With r2SCAN+SOC, we obtain for Nb2TaTi (F-43m) a ΔE_f of 0.05 eV atom⁻¹.
With r²SCAN, we obtain for Ta2AlYO8 (P2) a ΔE_f of -3.34 eV atom⁻¹.